First-principles data

Within PBE+U, MgMnW2O8 (space group C2/m) is found to have a conventional cell volume (Z = 4) of 708.5 Å³. Within PBEsol, Li2PbSSe2 (space group Cmc2_1) is found to have a cell volume V (24 atoms) of 598.7 Å³. Sn3O (space group R32) was studied in MACE-MPA-0 (machine-learned potential) (remark: doubtful: it relaxed to a cell whose proportions differ from the given one's by over 8%), where its unit cell volume (hexagonal axes, 48 atoms) equals 1152 Å³ and its volume per atom equals 24.01 Å³. cubic BaF2 (space group Fm-3m) was studied in BLYP, where its cell volume (12 atoms) equals 252.1 Å³. Ti2GaN (space group P6_3/mmc) was studied in MS2, where its unit-cell volume equals 102.4 Å³, its number of formula units Z equals 2 and its volume per atom equals 12.80 Å³. Within r2SCANh, double perovskite Ba2LuSbO6 is found to have a volume of the unit cell (Z = 4) of 581.6 Å³ and a volume per atom of 14.54 Å³. Nb2Cu (space group P4/nmm) was studied in HSEsol, where its conventional cell volume (Z = 2) equals 94.00 Å³. spinel CdGa2O4 (space group Fd-3m) was studied in MACE-MPA-0 (machine-learned potential), where its conventional cell volume equals 664.8 Å³ and its number of atoms in the cell equals 56. Within PET-OMat-S (machine-learned potential), Ti6CrMnIr4 (space group Amm2) is found to have a conventional cell volume of 348.0 Å³ and a number of atoms in the cell of 24. SnSiO4 (space group Cmmm) was studied in r2SCAN, where its unit-cell volume equals 118.6 Å³ and its number of formula units Z equals 2. Within r2SCAN, Hg6STe5 (space group P3m1) is found to have a unit cell volume of 408.2 Å³ and a number of formula units Z of 1. Within HSE06, SeO2 (space group Fdd2) is found to have a conventional cell volume of 343.6 Å³ and a number of atoms in the cell of 24. Within r2SCAN, Hf3N4 (space group R-3m) is found to have a cell volume (hexagonal axes) of 252.0 Å³ and a number of formula units Z of 3. Within PBE, Mg6SiSb2Te (space group P1) is found to have a cell volume (20 atoms) of 569.0 Å³. UPdGa5 (space group P4/mmm) was studied in r2SCAN, where its unit cell volume (Z = 1) equals 128.6 Å³. Within PET-OMat-S (machine-learned potential), GaAlBi2 (space group I-42d) is found to have a unit cell volume of 540.6 Å³ and a number of atoms in the cell of 16.